formula	space group	functional	modulus of rigidity [GPa]	Young's modulus E [GPa]	Poisson's coefficient ν	ρ_calc [g cm⁻³]	bulk modulus [GPa]	universal anisotropy
orthorhombic SrFe2OSe2	#59	DFT-r2SCAN	26.3	67.5	0.28	4.98	52.1	0.08
hexagonal CrRh3	#194	DFT-r2SCAN	111	287	0.29	11.1	233	0.43
rhombohedral Bi2AlCrO6	#146	r2SCAN+U	75.8	192	0.27	8.52	133	0.45
cubic Y4C3	#220	DFT-r2SCAN	28.2	75.9	0.34	5.32	81.4	0.09